Simulation summary

According to r2SCAN, ordered BeS<sub>0.5</sub>Se<sub>0.5</sub> (space group P-4m2, #115) has a volume of 15.8 Å³ per atom. According to r2SCAN+U, W4SiO12 (space group C2/c) (temperature: 300) has a share of the heat-carrying phonons' scattering that is by four-phonon collisions at 300 K by the Boltzmann equation in r2SCAN+U of 37.3 % and a free path beyond which half of the heat is carried at 300 K by the Boltzmann equation in r2SCAN+U of 1.7 nm. At the r2SCAN, from the Fermi surface level, CaY<sub>4</sub>Ga<sub>3</sub> (space group I4/mcm, #140) shows a mean plasma frequency of 1.34 eV. According to r2SCAN, Lu3CuO6 (space group P-1) has a mean Bader basin volume (Lu) of 11.6 Å³, a mean Bader basin volume (Cu) of 10.2 Å³ and a mean Bader basin volume (O) of 12.8 Å³. According to PBEsol, WMoSi<sub>2</sub>C<sub>4</sub> (space group P3m1, #156) (+2% uniaxial strain along [0001], other dimensions held) has a density of states within about 0.2 eV of the Fermi level of 0.422 states/eV per atom, an energy relative to the unstrained cell of 6.985 meV/atom and a uniaxial stress, positive in tension of 9.597 GPa. According to PET-OMat-S (machine-learned potential), In3Al4As7 (space group R3m) has a shear modulus (Hill average) of 31.53 GPa, a Young's modulus (Hill average) of 79.97 GPa, an elastic constant C11 of 103.8 GPa, an elastic constant C12 of 36.14 GPa, an elastic constant C13 of 30.60 GPa and an elastic constant C33 of 115.7 GPa. At the r2SCAN level, Ti<sub>4</sub>RhIr<sub>2</sub> (space group R-3m, #166) shows an electrons per atom (filled shells, Ti 3d) of 2.8, a band centre from the Fermi level (filled shells, Ti 3d) of -2.60 eV, an electrons per atom (filled shells, Rh 4d) of 8.3, a band centre from the Fermi level (filled shells, Rh 4d) of -3.59 eV, an electrons per atom (filled shells, Ir 5d) of 7.9 and a band centre from the Fermi level (filled shells, Ir 5d) of -3.96 eV. According to PBEsol+DMFT at 600 K with a fixed double counting, NiPd2 (space group P-3m1) (double counting: fixed, bands: pbesol, kelvin: 600) has a magnetic ions' share of the states at the poorer edge of the gap by DMFT, taken as 0 if there is no gap or a wide band sets it of 0.00 %. According to r2SCAN, AuGaZrO<sub>4</sub> (space group P-1, #2) has a volume of 12.9 Å³ per atom. At the r2SCAN level, Ti3GaC (space group Pm-3m) shows a bulk modulus of 164 GPa. According to r2SCAN+rVV10, Sn2Sb2Te4S (space group P-3m1) has a net magnetic moment of 0.00 μB per atom. According to HSE06, Rb<sub>3</sub>K<sub>2</sub>CuAs<sub>2</sub> (space group R-3m, #166) has a calculated band gap of 1.49 eV. At the r2SCAN level, YAgOTe (space group P4/nmm, #129) shows an energy above hull of 36 meV/atom, a cohesive energy of 5.06 eV/atom, a density of 6.92 g/cm³ and a formation energy with spin-orbit coupling of -2.032 eV/atom. According to r2SCAN, La<sub>2</sub>Ni<sub>2</sub>In (space group Cmmm, #65) has an absorption of a small sphere in water (400 to 700 nm) of 18 μm²/μm³ and an absorption of a small sphere in water (700 to 1350 nm) of 5.4 μm²/μm³. According to r2SCAN with HSE06 band edges, oxygen-site nitrogen in C-type La<sub>2</sub>O<sub>3</sub> has a zero phonon line (electron capture at charge 0) of 2.73 eV, a relaxation energy (electron capture at charge 0) of 0.99 eV, a mean phonon energy (electron capture at charge 0) of 44 meV, a lower bound on the Huang Rhys factor (electron capture at charge 0) of 22.3 and an emission peak if radiative (electron capture at charge 0) of 1.74 eV. At the r2SCAN with spin–orbit coupling level, n-type carriers in HgCd<sub>2</sub>SeS<sub>2</sub> (space group Cmc2<sub>1</sub>, #36) shows a Seebeck coefficient at 900 K (doping 1e+18 per cm³) of -350 μV/K, a Seebeck coefficient at 900 K (doping 1e+19 per cm³) of -176 μV/K and a Seebeck coefficient at 900 K (doping 1e+20 per cm³) of -64 μV/K. According to r2SCAN, MgZnS2 (space group P3m1) has a mean Bader charge (Mg) of 1.67 e, a mean Bader charge (Zn) of 0.98 e and a mean Bader charge (S) of -1.33 e. According to PBEsol, Sc<sub>2</sub>Au<sub>4</sub>ZnGa (10-10) (space group R-3m, #166) (6.6 Å film) has a work function of 4.03 eV. At the HSEsol level, natalyite (NaVSi<sub>2</sub>O<sub>6</sub>) shows an isotropic shear modulus of 75.4 GPa, an isotropic Young's modulus of 189 GPa, an isotropic Poisson's ratio of 0.255, an elastic constant C11 of 231 GPa, an elastic constant C12 of 99.1 GPa and an elastic constant C13 of 57.9 GPa. According to r2SCAN, LiLa<sub>2</sub>ReO<sub>6</sub> (space group P2<sub>1</sub>/c, #14) has a hole mass (at 22° from the normal to the bc plane) of 7.2 m_e and a hole mass (along b) of 13 m_e. According to r2SCAN, crystalline W3VN4 on amorphous HfO2 with 4.5 O/nm² between them (remark: a learned potential made the glass) has a work function of the parted electrode of 5.980 eV. At the r2SCAN level, MgTi<sub>2</sub> (space group Cmcm, #63) shows a plasma frequency of 1.28 eV, a rms Fermi velocity of 1.79 ×10⁵ m/s, a resistivity times mean free path of 57.9 ×10⁻¹⁶ Ω m², a lowest plasma frequency of 1.01 eV, a highest plasma frequency of 1.44 eV and a resistivity times mean free path along best axis of 48.1 ×10⁻¹⁶ Ω m². At the r2SCAN+rVV10 level, SmInSnBr<sub>6</sub> (space group P312, #149) shows a formation energy of -1.35 eV per atom. According to r2SCAN, ordered SrMg<sub>0.25</sub>Zn<sub>0.75</sub> (space group I4/mmm, #139) has a volume of 30.9 Å³ per atom.